We ran r2SCAN meta-GGA on InSbTe2Zr2 (#115) and found that its bulk modulus is 87 GPa.